DFT results

tetragonal cesium ruthenium phosphide CsRu2P2 (space group I4/mmm) | r2SCAN | density: 5.74 g/cm³ | cohesive energy: 4.75 eV/atom | states at Fermi level: 0.45 per eV per atom